Computed values

Formula, Space group, System, Method, Lattice constant a [Å], Lattice constant c [Å], Density [g/cm³], Mean distance to the nearest neighbour [Å], Shortest distance from C to its first shell of neighbours [Å], Longest distance from C to its first shell of neighbours [Å]
Zr2Mo2CrC5, R3m, -2% uniaxial deformation along [0001], r2SCAN, 3.183, 37.34, 7.397, 2.192, 2.122, 2.309